Simulation summary

Ir13Mn3 (space group #38) by r2SCAN (remark: not the ground state) → volume of the unit cell (32 atoms) 450.1 Å³, volume per atom 14.07 Å³
VCs2O3 (space group #63) by r²SCAN+U → volume of the unit cell 545.3 Å³, number of formula units Z 4
SnInAu3Ni3 (space group #25) by MACE-MPA-0 (machine-learned potential) → volume of the unit cell 142.7 Å³, number of formula units Z 1
Mg2NBr (space group #164) by r2SCAN → volume of the unit cell (8 atoms) 154.1 Å³, volume per atom 19.26 Å³
Al3In5N4Sb4 (space group #160) by r2SCAN → volume of the unit cell (hexagonal axes) 1011 Å³, number of formula units Z 3
PbSO3 (space group #11) by PBEsol → volume of the unit cell (Z = 2) 144.5 Å³
PdPtTe2 (space group P-3m1) by MACE-MPA-0 (machine-learned potential) → volume of the unit cell (4 atoms) 90.14 Å³, volume per atom 22.53 Å³
PtSr2I (space group #11) by PET-OMat-S (machine-learned potential) → volume of the unit cell 267.9 Å³, number of atoms in the cell 8, volume per atom 33.49 Å³
CuAg3Co3Pt (space group #115) by PET-OMat-S (machine-learned potential) → volume of the unit cell 113.7 Å³, number of formula units Z 1
SnPd5 (space group #155) by vdW-DF3-opt2 → volume of the unit cell (hexagonal axes) 281.2 Å³, number of atoms in the cell 18
Rb3TeH (space group Pm-3m) by r²SCAN+rVV10 → volume of the unit cell (5 atoms) 170.4 Å³
NiCO3 (space group R-3c) by LDA → volume of the unit cell (hexagonal axes, Z = 6) 250.5 Å³